* γ-S (space group P2/c): r²SCAN+rVV10 volume of the conventional unit cell (32 atoms) 815.4 Å³
* Ba2ZnTeO6 (space group Fm-3m): r2SCAN volume of the conventional unit cell (40 atoms) 540.5 Å³
* In2O3 (space group R-3): LDA volume of the conventional unit cell (hexagonal axes, 30 atoms) 400.2 Å³
* NiFe2TiO6 (space group R3): PET-OMat-S (machine-learned potential) volume of the conventional unit cell (hexagonal axes, Z = 3) 314.2 Å³
* Ag5SF4 (space group I4/m): PBEsol volume of the conventional unit cell (20 atoms) 296.3 Å³
* W2TiSi2C5 (space group R3m): PBEsol volume of the conventional unit cell (hexagonal axes) 352.6 Å³, number of formula units Z 3, volume per atom 11.75 Å³
* Cu2PF (space group P-1): r²SCAN+rVV10 volume of the conventional unit cell (Z = 20) 1058 Å³, volume per atom 13.22 Å³
* CsZnAmS3 (space group Cmcm): r2SCAN volume of the conventional unit cell 686.2 Å³, number of formula units Z 4
* ThOSe (space group P4/nmm): PBE0 volume of the conventional unit cell (Z = 2) 113.9 Å³, volume per atom 18.98 Å³
* In2GaAlO4 (space group P-3m1): PBEsol volume of the conventional unit cell (8 atoms) 97.65 Å³
* Mg2ZnAs2 (space group Ibam): r2SCAN volume of the conventional unit cell (20 atoms) 394.6 Å³
* Rh4LiGaGe2 (space group P4/mmm): PBEsol volume of the conventional unit cell 105.6 Å³, number of formula units Z 1